Simulation summary

formula; symmetry; system; method; remark; result
CdInPS; No. 160; -; r2SCAN+rVV10 and r2SCAN; signs depend on the cell's orientation; "piezoelectric modulus e15 -0.11 C/m²; piezoelectric modulus e22 -0.14 C/m²; piezoelectric modulus e31 -0.08 C/m²; piezoelectric modulus e33 0.28 C/m²"
AlInMgS4; No. 10; bands: hse06, direction: fastest, kelvin: 300, field: 100, length: 50; ensemble Monte Carlo (on r2SCAN's valleys corrected by HSE06); -; "peak drift velocity vp of electrons 1.65 10⁷ cm/s; E-field to attain 90% of max. electron velocity 100 kV/cm; electron drift velocity reduction from E_peak to 2E_peak 15 %; electron drift velocity vd at E = 100 kV/cm 1.47 10⁷ cm/s; average energy per electron in an electric field of 100 kV/cm 0.120 eV; electron v_avg from x = 0 to 50 nm under an applied field of 100 kV/cm 1.39 10⁷ cm/s"
Ge3LaV; No. 194; -; r2SCAN; -; "lanthanum 5d occupation number per atom 2.2; DOS-weighted average of E − EF over occupied La 5d states -3.42 eV; lanthanum 4f occupation number per atom 0.2; DOS-weighted average of E − EF over occupied La 4f states -1.58 eV; vanadium 3d occupation number per atom 4.0; DOS-weighted average of E − EF over occupied V 3d states -1.60 eV"
hexagonal GeO2; -; Al-for-Ge substitution complexed with an Al-for-Ge substitution; r2SCAN; "the host may rearrange around Al_Ge–Al_Ge(+1); a lower state of Al_Ge–Al_Ge(+1) may be missing; the host may rearrange around Al_Ge–Al_Ge(0)"; metastable (+/0) level relative to the valence band maximum 0.38 eV